Simulation summary

## Y₄Te₂SeS₄ (C2/m)
r2SCAN+rVV10 results
Y root mean square displacement (1D RMSD) at 0 K: 0.040 angstrom
Te root mean square displacement (1D RMSD) at 0 K: 0.041 angstrom
Se root mean square displacement (1D RMSD) at 0 K: 0.052 angstrom
S root mean square displacement (1D RMSD) at 0 K: 0.050 angstrom

## Er₂CoGe₂ (C2/m)
r2SCAN results
unscreened plasma frequency: 1.97 eV
rms band velocity at the Fermi level: 2.43 ×10⁵ m/s
resistivity–mean free path product (ρλ): 32.9 ×10⁻¹⁶ Ω m²
minimum plasma frequency: 1.73 eV
largest intraband plasma frequency: 2.09 eV
ρλ product along the best axis: 29.0 ×10⁻¹⁶ Ω m²